Q: What does rVV10 give for C<sub>7</sub>Cl<sub>9</sub>N (No. 43)?
A: The conventional cell volume is 2684 Å³ and the number of atoms in the cell is 136.

Q: What does PET-OMAD-S (machine-learned potential) give for Ti3CuPt2 (P4/mmm)?
A: The volume of the unit cell is 87.49 Å³, the number of formula units Z is 1 and the volume per atom is 14.58 Å³.

Q: What does PET-MAD-S 1.6 (machine-learned potential) give for LuH<sub>3</sub>O<sub>3</sub> (No. 173)?
A: The unit-cell volume (Z = 2) is 113.7 Å³.

Q: What does SG4 give for AgSbS (C2/m) (remark: doubtful: it relaxed to a cell whose proportions differ from the given one's by over 8%)?
A: The unit cell volume is 266.5 Å³ and the number of formula units Z is 4.

Q: What does HSE06 give for Nb<sub>2</sub>PdO<sub>6</sub> (No. 12)?
A: The unit cell volume (18 atoms) is 227.1 Å³.

Task: estimate the r²SCAN result for zinc-blende aluminum monophosphide.
Answer: conventional cell volume (Z = 4) 163.9 Å³

Task: estimate the r²SCAN result for SnIn<sub>2</sub>ZnO<sub>6</sub> (No. 146).
Answer: unit cell volume (hexagonal axes) 361.5 Å³ and number of atoms in the cell 30

Task: estimate the r²SCAN+D4 result for HgBrCl (Pnma).
Answer: unit cell volume (Z = 4) 358.1 Å³ and volume per atom 29.84 Å³

Q: What does r²SCAN give for CuZrSi (No. 139)?
A: The cell volume is 187.1 Å³, the number of atoms in the cell is 12 and the volume per atom is 15.59 Å³.

Q: What does r²SCAN+rVV10 give for AlAuPd (No. 189)?
A: The unit cell volume is 137.1 Å³, the number of formula units Z is 3 and the volume per atom is 15.23 Å³.

Task: estimate the r²SCAN result for Fe<sub>4</sub>ScB<sub>8</sub> (No. 71).
Answer: volume of the conventional unit cell (Z = 2) 218.1 Å³ and volume per atom 8.390 Å³

Task: estimate the PET-OMat-S (machine-learned potential) result for K3Ag2AuAs2 (C2/m).
Answer: unit-cell volume 463.2 Å³ and number of formula units Z 2

Q: What does LDA give for CuRhMg<sub>4</sub> (No. 123)?
A: The unit-cell volume is 98.29 Å³ and the number of formula units Z is 1.

Task: estimate the r²SCAN result for Al<sub>3</sub>CaP<sub>3</sub> (No. 186).
Answer: unit cell volume (14 atoms) 296.1 Å³

Task: estimate the SevenNet-l3i5 (machine-learned potential) result for RuHfSr<sub>2</sub>O<sub>6</sub> (No. 87).
Answer: unit cell volume 264.4 Å³, number of atoms in the cell 20 and volume per atom 13.22 Å³

Task: estimate the OFR2 result for CaMgSi (Pnma).
Answer: unit cell volume 268.3 Å³ and number of formula units Z 4